According to r2SCAN with HSE06 band edges, the V_Ho defect in C1 Ho2 N6 Si4 (space group P21/c, no. 14) (site 4e at 0.17 0.07 0.91) has a zero-phonon line for electron capture in charge state -2 of 2.61 eV, a dFC (electron capture, initial charge state -2) of 0.69 eV, an avg. phonon energy (e⁻ capture at q = -2) of 77 meV, a lower bound on the HR factor for electron capture at charge -2 of 9.0, a classical nonradiative multiphonon (NMP) barrier for electron capture in charge state -2 of 1.34 eV and an Eem (radiative e⁻ capture, initial charge -2) of 1.92 eV.